rhombohedral GaAlN$_{2}$ (space group R$\bar{3}$m) (uniaxial strain ε = +0.75% along [0001]) was studied in PBEsol on HSE06 bands + SOC, where its one-third of the trace of the electron mobility tensor at 300 K equals 539.1 cm² V⁻¹ s⁻¹, its electron mobility parallel to the applied stress at 300 K equals 512.2 cm² V⁻¹ s⁻¹, its μ$_{n}$ (⊥ stress, avg., 300 K) equals 552.5 cm² V⁻¹ s⁻¹, its Tr(μ$_{h}$)/3 at T = 300 K equals 35.03 cm² V⁻¹ s⁻¹, its μ$_{h}$ along the stress axis at 300 K equals 10.43 cm² V⁻¹ s⁻¹ and its mean hole mobility transverse to the applied stress at 300 K equals 47.33 cm² V⁻¹ s⁻¹. Experimentally, Al0.5Ga0.5N (alloy, P63mc) has an electron mobility of 74 cm²/(V s) (film, 4.4e+18 carriers per cm³, n-type, Si-In co-doped). Experimentally, Al0.5Ga0.5N (alloy, wurtzite, P63mc) has a hole mobility of 2.7 cm²/(V s) (film, 2.2e+17 carriers per cm³, p-type, Mg-doped, on AlN/sapphire template).
tetragonal Sn$_{2}$GeSi (space group P$\bar{4}$m2) was studied in PBEsol on HSE06 bands + SOC, where its one-third of the trace of the electron mobility tensor at 300 K equals 14080 cm² V⁻¹ s⁻¹, its μ$_{e}$,ab (300 K) equals 13300 cm² V⁻¹ s⁻¹, its electron mobility μ$_{e}$ in the c direction at 300 K equals 15630 cm² V⁻¹ s⁻¹, its electron mobility μ$_{n}$ (avg. in strained plane, T = 300 K) equals 13300 cm² V⁻¹ s⁻¹ and its out-of-plane component of the electron mobility μ$_{n}$ under in-plane strain (300 K) equals 15630 cm² V⁻¹ s⁻¹.
ScIn2GaN4 (space group C2/m) was studied in PBEsol on HSE06 bands + SOC, where its one-third of the trace of the electron mobility tensor at 300 K equals 941.4 cm² V⁻¹ s⁻¹ and its Tr(μ$_{h}$)/3 at T = 300 K equals 51.42 cm² V⁻¹ s⁻¹.